With r²SCAN+U+rVV10, we obtain for AgVI3 (space group R-3) an electron effective mass mn* (density of states) of 3.7 mₑ, an effective DOS Nc (T = 300 K) of 1.8e+20 per cm³, an energy of the next same-spin conduction band above the lowest conduction band of 0.01 eV, an energy distance to the bottom of the conduction band of opposite spin of 0.07 eV, an effective mass of a hole (m*h) of 2.6 mₑ and a valence band DOS mass of 4.3 mₑ.